{"compound": "ordered Rb₀.₈K₀.₂I", "space_group": "#71", "system": "neutral vacant Rb site (Va_Rb) (site 2 of 2), cell size N_atoms = 30", "method": "DFT-r2SCAN", "average outward movement of the atoms coordinating the defect site [Å]": 0.107, "greatest distance moved by any host atom [Å]": 0.155}
{"compound": "NbCuAl", "space_group": "#74", "method": "r²SCAN+rVV10", "formation energy [eV per atom]": -0.36}
{"compound": "Pb8S5SeTe2", "space_group": "P2/m", "system": "neutral Te-on-S antisite (site 3 of 3), 32-atom cell, from the pure elements", "method": "DFT-HSE06", "remark": "doubtful: it includes the strain energy of another functional's geometry", "formation energy [eV]": 0.17}
{"compound": "Sc₄N₂Se₃", "space_group": "#12", "method": "DFT-HSE06", "high-frequency dielectric constant": 7.01, "refraction index": 2.65, "linear birefringence": 0.117, "reflectance in the transparent region below the gap": 0.204, "electronic polarizability αe [Å³ per formula unit]": 27.3}
{"compound": "Y₂Rh₃Ga", "space_group": "#166", "method": "DFT-r2SCAN", "Tc using a Morel–Anderson pseudopotential μ* of 0.10 [K]": 0.19, "Tc using a Morel–Anderson pseudopotential μ* of 0.16 [K]": 0.00}
{"compound": "HfIrPtCu", "space_group": "Pmmm", "method": "DFT-r2SCAN", "ratio of absorption cross-section to particle volume for a small sphere suspended in water at wavelengths of 400 to 700 nm [μm²/μm³]": 7.7, "ratio of absorption cross-section to particle volume for a small sphere suspended in water at wavelengths of 700 to 1350 nm [μm²/μm³]": 2.1}
{"compound": "FeCr(PO4)2", "space_group": "P21/m", "method": "r²SCAN+U", "B/G ratio": 1.24, "longitudinal wave speed cL [km/s]": 6.51, "transverse wave speed cT [km/s]": 4.06, "vm [km/s]": 4.47, "T_Debye [K]": 598, "minimum lattice thermal conductivity [W/m-K]": 1.6}
{"compound": "orthorhombic BaCu₂S₂", "system": "(210)-oriented surface, terminated by Cu over Cu and Ba", "method": "DFT-r2SCAN", "shift of the outer Cu atoms toward the vacuum, relative to the slab midplane [Å]": -0.73}
{"compound": "Bi₂CuPtO₆", "space_group": "#14", "method": "DFT-r2SCAN", "energy separation to the next valence band of the same spin [eV]": 0.01}
{"compound": "Ca₂PF", "space_group": "#59", "system": "(001) biaxial strain, ε∥ = +3%, ε⊥ = 0", "method": "MACE-MPA-0 (machine-learned potential)", "remark": "without LO-TO splitting", "ω_max(Γ) [cm⁻¹]": 279}
{"compound": "HfVS2Te2", "system": "sheet", "method": "HSE03", "net spin moment [μB per atom]": 0.24}
{"compound": "Cs2SCl2Br4", "space_group": "I4/mmm", "method": "SCAN", "electron effective mass m* [m0]": 0.48}
{"compound": "VRu₂Ir", "space_group": "#1", "method": "DFT-r2SCAN", "shear elastic modulus [GPa]": 170, "Young's modulus [GPa]": 432, "Poisson's ratio (μ)": 0.27, "volumetric mass density [g/cm3]": 13.6, "bulk modulus [GPa]": 316, "elastic anisotropy index Aᵁ": 0.09}
{"compound": "MgGa2TiO6", "space_group": "Pna21", "method": "r²SCAN+rVV10", "formation energy [eV per atom]": -2.72}
{"compound": "C₆H₆N₄O₈", "space_group": "#2", "method": "r²SCAN+rVV10", "hole effective mass mh* at 3° to the [110] axis [m0]": 2.2, "hole effective mass mh* at 15° to the [11̄1] axis [m0]": 27, "hole effective mass mh* at 18° to the [101̄] axis [m0]": 46}
{"compound": "Li₂MgAs₂", "space_group": "#36", "method": "r²SCAN+rVV10", "calculated minimum vertical gap between the valence and conduction bands [eV]": 0.91, "calculated band gap with SOC [eV]": 0.71}
{"compound": "C₅H₆LiN₃O₃", "space_group": "#14", "method": "r²SCAN+rVV10", "ΔE_hull [meV atom⁻¹]": 141, "cohesive energy [eV per atom]": 4.87, "volumetric mass density [g/cm3]": 1.76}
{"compound": "ordered GeSe₀.₈₇₅S₀.₁₂₅", "space_group": "#2", "system": "XPS S 2p signal, reference: 2H-TaS2, in space group 194", "method": "DFT-r2SCAN", "binding energy with respect to the top of the valence band [eV]": 161.50, "core-level ΔEb [eV]": 0.69, "core-level shift in the initial-state approximation [eV]": 0.63, "final-state contribution to the core-level shift [eV]": 0.06}
{"compound": "La5Ni2Ge", "space_group": "I4/mcm", "method": "DFT-r2SCAN", "formation energy [eV per atom]": -0.41}
{"compound": "La3RuZn", "space_group": "P-1", "method": "DFT-r2SCAN", "shear elastic modulus [GPa]": 14.0, "Young's modulus [GPa]": 37.1, "Poisson's ratio (μ)": 0.33, "volumetric mass density [g/cm3]": 6.83, "bulk modulus [GPa]": 33.5, "elastic anisotropy index Aᵁ": 0.75}
{"compound": "Ag2SO4", "space_group": "I-42m", "system": "holes", "method": "r²SCAN + spin-orbit coupling", "thermoelectric power at 900 K and a carrier density of 1e+18 cm⁻³ [μV K⁻¹]": 662, "thermoelectric power at 900 K and a carrier density of 1e+19 cm⁻³ [μV K⁻¹]": 466, "thermoelectric power at 900 K and a carrier density of 1e+20 cm⁻³ [μV K⁻¹]": 272, "thermoelectric power at 900 K and a carrier density of 1e+21 cm⁻³ [μV K⁻¹]": 110}
{"compound": "Zr₃Pt₁₂Al", "space_group": "#123", "method": "DFT-r2SCAN", "ρ × λ (worst axis) [×10⁻¹⁶ Ω m²]": 40.5}
{"compound": "Ta2NbIr", "space_group": "Fm-3m", "method": "DFT (LDA)", "lowest Γ-point phonon frequency excluding acoustic modes (imaginary reported as negative) [cm⁻¹]": 153.1}
{"compound": "NbCu2", "space_group": "I4/mmm", "system": "on the lattice of MoCu2", "method": "DFT-PBEsol", "bulk modulus B0 [GPa]": 225}
{"compound": "Ag₂GeCl₆", "space_group": "#162", "method": "r²SCAN+rVV10", "volume per atom [Å3/atom]": 22.0}
{"compound": "Ca₃Cu₂Ge₄", "space_group": "#12", "method": "DFT-r2SCAN", "D(EF) [per eV per atom]": 0.37}
{"compound": "Ti₄AuZn", "space_group": "#123", "system": "substitutional W impurity at the Ti site (W_Ti) (next to 8 Ti and 4 Zn), site fraction 1/16", "method": "WC", "remark": "doubtful: it includes the strain energy of another functional's geometry", "ΔE_sub [eV]": 0.98}
{"compound": "SrAs", "space_group": "#189", "method": "GW (G0W0@r²SCAN)", "calculated electronic band gap [eV]": 1.19}
{"compound": "AgAl", "space_group": "#6", "method": "DFT-PBEsol", "electron-phonon coupling strength λ": 0.339, "300 K electron mean free path [nm]": 12.29}
{"compound": "CaZn2(OH)6·2H2O", "space_group": "P21/c", "method": "r²SCAN + spin-orbit coupling", "valence-band spin splitting [meV]": 0.00, "VB spin-splitting coefficient α [eV Å]": 0.00, "SOC-induced conduction-band spin splitting [meV]": 0.00, "coefficient α of the linear-in-k spin splitting in the conduction band [eV Å]": 0.00}
{"compound": "Pt₆AsS₁₁", "space_group": "#10", "method": "r²SCAN, from the elastic constants", "compressional wave speed in the polycrystal [km/s]": 3.48, "S-wave velocity VS of the polycrystalline aggregate [km/s]": 1.96, "Debye temperature θD calculated from elastic constants [K]": 210}
{"compound": "In₃Sn", "space_group": "#12", "method": "DFT-r2SCAN", "mean Bader charge on indium atoms [e]": 0.04, "mean Bader charge on tin atoms [e]": -0.13}